Simulation summary

According to r2SCAN meta-GGA, 6H-perovskite NaBa3Ir2O9 has a reaction energy for O2 evolution of 3.11 eV per molecule and a first-step weight loss due to O2 release of 3.2 %.
According to r2SCAN+U, CaCoTeO5 [C2/c, no. 15] (remark: the crystal is unstable) has a reaction energy for O2 evolution of 1.90 eV per molecule.